DFT results

| crystal | symmetry | theory | mean phonon frequency (Bi) [cm-1] | mean phonon frequency (Cu) [cm-1] | mean phonon frequency (O) [cm-1] | mean phonon frequency (S) [cm-1] |
|---|---|---|---|---|---|---|
| BiCuOS | P4/nmm | DFT-r2SCAN | 92 | 90 | 365 | 208 |